DFT-r2SCAN gives trigonal Eu₂C₆HS (space group P3m1) an energy of formation of -0.61 eV/atom.
DFT-r2SCAN gives SrBe2N2 (space group I4/mcm) an energy of formation of -1.22 eV/atom.
DFT-PBE predicts that wurtzite AlN (space group P63mc) (on the lattice of WN) has a lowest optical phonon at the zone centre (negative if imaginary) of 106.5 cm⁻¹.
r2SCAN+U gives Cs7Na5Ce4F24 (space group P21) (remark: the magnetic order is undecided) a largest atomic moment of 0.93 μB and a magnetisation of 0.06 T.
DFT (LDA) gives NaCl-type CaS (-0.75% isotropic strain within the (001) plane) (remark: doubtful) a mean electron mass of 0.38 m_e.
DFT-PBE predicts that rhombohedral Sc₂GaAlN₄ (space group R3m) has an energy of formation of -1.20 eV/atom.
DFT-r2SCAN gives monoclinic CoNiP₄ (space group P2₁/c) a density of 5.02 g/cm³, a cohesive energy of 4.20 eV/atom and a states at Fermi level of 0.33 per eV per atom.
DFT-r2SCAN gives tetragonal W₃Re (space group P4₂/mmc) (remark: without LO-TO splitting) a top optical phonon of 239 cm-1.